Simulation summary

Task: estimate the r2SCAN result for the Sn$_{2}$Zn$_{3}$O$_{7}$(100) surface (space group Cmc2$_{1}$, orthorhombic) (top layer ZnO, then O, from the bulk band edges).
Answer: valence band maximum below the vacuum level 6.72 eV

Task: estimate the r2SCAN result for the Mo$_{3}$Bi$_{10}$O$_{24}$(100) surface (space group C2, monoclinic) (top layer BiO, then O, from the bulk band edges).
Answer: valence band maximum below the vacuum level 6.21 eV

Q: What does r2SCAN give for the BeLiSb(11-20) surface (space group P6$_{3}$mc, hexagonal) (top layer BeLiSb, then BeLiSb, from the bulk band edges)?
A: The valence band maximum below the vacuum level is 3.85 eV.

Q: What does HSE06 give for the InSrF$_{5}$(11-2) surface (space group C2/c, monoclinic) (top layer F, then F and F, from the bulk band edges)?
A: The valence band maximum below the vacuum level is 10.37 eV.

Task: estimate the HSE06 result for the (013) surface of DySI (space group Pmmn) (ending in I over S and Dy, from the bulk band edges) (remark: 4f levels left out).
Answer: valence band maximum below the vacuum level 7.05 eV

Q: What does r²SCAN+rVV10 give for the SnHfO$_{3}$(100) surface (space group Amm2, orthorhombic)?
A: The valence band maximum below the vacuum level is 5.99 eV.

Task: estimate the r2SCAN result for the (21-30) surface of Mg2Sn3O8 (space group P63mc) (ending in O over half a plane of O and Sn2O2, from the bulk band edges).
Answer: valence band maximum below the vacuum level 6.91 eV

Task: estimate the HSE06 result for the YSbF$_{8}$(001) surface (space group P2$_{1}$/m, monoclinic) (top layer a half-occupied layer of F, then a half-occupied layer of F and Sb, from the bulk band edges).
Answer: valence band maximum below the vacuum level 11.24 eV

Q: What does HSE06+D3 give for a two-dimensional crystal of orange HgI$_{2}$ (space group I4$_{1}$/amd, tetragonal) (2 layers)?
A: The valence band maximum below the vacuum level is 6.89 eV.

Task: estimate the HSE06 result for the MoSr$_{2}$O$_{4}$(001) surface (space group Pbca, orthorhombic) (top layer a half-occupied layer of O, then O, Sr$_{2}$Mo, O, 2 O and O, from the bulk band edges).
Answer: valence band maximum below the vacuum level 3.75 eV

Q: What does r2SCAN give for the keatite SiO$_{2}$(100) surface (top layer O, then Si and O, from the bulk band edges)?
A: The valence band maximum below the vacuum level is 8.74 eV.
Experimentally, SiO2 (amorphous) has a surface ionisation energy of 9.4 eV.

Task: estimate the HSE06 result for the IrSbSe$_{4}$(100) surface (space group C2/m, monoclinic) (top layer Se, then Se and IrSb, from the bulk band edges).
Answer: valence band maximum below the vacuum level 5.66 eV

Task: estimate the r2SCAN result for the Si$_{2}$BAs(001) surface (space group I-42d, tetragonal) (top layer 2 Si, then BAs, from the bulk band edges).
Answer: valence band maximum below the vacuum level 5.05 eV

Q: What does revTPSS give for the (100) surface of Ca2CrN3 (space group P-1) (4.7 Å film)?
A: The valence band maximum below the vacuum level is 2.56 eV.

Task: estimate the HSE06 result for the low-temperature clinopyroxene CrLiSi$_{2}$O$_{6}$(100) surface (top layer a half-occupied layer of O, then O, Si, Si, O, 2 O and LiCr, from the bulk band edges).
Answer: valence band maximum below the vacuum level 8.50 eV

Task: estimate the r2SCAN result for the BaAlBO$_{3}$F$_{2}$(0001) surface (space group P-62c, hexagonal) (top layer AlBO$_{3}$, then F, from the bulk band edges).
Answer: valence band maximum below the vacuum level 8.07 eV

Task: estimate the r2SCAN result for the CdCuF$_{4}$(101) surface (space group I4/mcm, tetragonal) (top layer F, then Cu, from the bulk band edges).
Answer: valence band maximum below the vacuum level 7.59 eV

Q: What does r2SCAN give for the ternary skutterudite Rh$_{2}$Ge$_{3}$Se$_{3}$(11-20) surface (space group R-3, rhombohedral) (top layer Ge$_{2}$Se$_{2}$, then Rh$_{4}$Ge$_{2}$Se$_{2}$, from the bulk band edges)?
A: The valence band maximum below the vacuum level is 4.81 eV.

Task: estimate the r2SCAN result for the Cu$_{2}$SiSe$_{3}$(001) surface (space group Cc, monoclinic) (top layer a half-occupied layer of Se, then 2 Cu, from the bulk band edges).
Answer: valence band maximum below the vacuum level 5.81 eV

Q: What does HSE06 give for the CuLaBaO$_{3}$(010) surface (space group Cmcm, orthorhombic) (top layer Ba, then CuO$_{2}$, from the bulk band edges)?
A: The valence band maximum below the vacuum level is 3.46 eV.

Task: estimate the HSE06 result for the NiAgF$_{3}$(001) surface (space group Cmcm, orthorhombic) (top layer a half-occupied layer of AgF, then F, from the bulk band edges).
Answer: valence band maximum below the vacuum level 7.95 eV

Task: estimate the r²SCAN+rVV10 result for the MoTe$_{2}$(001) surface (space group Cmce, orthorhombic) (top layer Te, then Mo, pattern: 1 of 2 that end so, from the bulk band edges).
Answer: valence band maximum below the vacuum level 5.00 eV
In experiments on MoTe2 (P63/mmc), the surface ionisation energy is 4.9 eV ((0001) face, photoemission).

Task: estimate the r²SCAN+rVV10 result for the Ge$_{2}$SiSe$_{6}$(110) surface (space group I-42d, tetragonal).
Answer: valence band maximum below the vacuum level 5.80 eV

Task: estimate the r2SCAN result for the Nb$_{4}$Sc$_{4}$F$_{27}$(001) surface (space group P-1, triclinic).
Answer: valence band maximum below the vacuum level 4.52 eV